DFT results

DFT-LDA gives CdHgSSe (Pmm2) a unit cell volume of 104.6 Å³ and a number of formula units Z of 1.